Simulation summary

Within MACE-MPA-0 (machine-learned potential), ZnEuSi [P6$_{3}$/mmc] is found to have a unit cell volume (6 atoms) of 132.8 Å³ and a volume per atom of 22.14 Å³.
Within r²SCAN, K$_{2}$CuMn$_{2}$S$_{4}$H [Pmc2$_{1}$] is found to have a unit cell volume (Z = 2) of 426.2 Å³ and a volume per atom of 21.31 Å³.
Within LDA, RbCsAs$_{2}$F$_{8}$ [C2] is found to have a unit cell volume (24 atoms) of 426.0 Å³.
AlZn$_{5}$Sr$_{6}$ [Cmmm] was studied in r²SCAN, where its unit cell volume equals 711.8 Å³, its number of formula units Z equals 2 and its volume per atom equals 29.66 Å³.
ZrTe2S [P21/m] was studied in LDA, where its unit cell volume equals 196.6 Å³ and its number of atoms in the cell equals 8.
Np$_{3}$TlNa$_{2}$Se$_{6}$ [C2/m] was studied in r²SCAN+rVV10, where its unit cell volume equals 676.8 Å³, its number of formula units Z equals 2 and its volume per atom equals 28.20 Å³.
GaAg$_{2}$BSSe$_{3}$ [P1] was studied in PBEsol, where its unit cell volume (Z = 1) equals 163.2 Å³ and its volume per atom equals 20.40 Å³.
BC8 Sn was studied in PBEsol, where its unit cell volume (16 atoms) equals 498.7 Å³ and its volume per atom equals 31.17 Å³.
CrGa2O4 [P-3m1] was studied in r²SCAN+rVV10, where its unit cell volume equals 79.38 Å³ and its number of formula units Z equals 1.
TiTe [I41md] was studied in SOGGA11, where its unit cell volume equals 173.1 Å³ and its number of atoms in the cell equals 8.
Within N12, Ta5Ga6 [Cmmm] is found to have a unit cell volume of 350.7 Å³ and a number of atoms in the cell of 22.
Within r²SCAN+rVV10, ScMgKSe$_{3}$ [R3m] is found to have a unit cell volume (hexagonal axes) of 465.7 Å³ and a number of formula units Z of 3.
SrCd2Sb2 [P-3m1] was studied in HSE06+D3, where its unit cell volume (5 atoms) equals 143.9 Å³.
Ga$_{6}$PAs$_{2}$Sb$_{3}$ [Cm] was studied in PBEsol, where its unit cell volume equals 600.2 Å³ and its number of atoms in the cell equals 24.
Ta$_{9}$O$_{25}$P [I$\bar{4}$] was studied in r²SCAN+rVV10, where its unit cell volume equals 928.2 Å³ and its number of atoms in the cell equals 70.
Within r²SCAN+rVV10, fcc Ac is found to have a unit cell volume (4 atoms) of 179.4 Å³.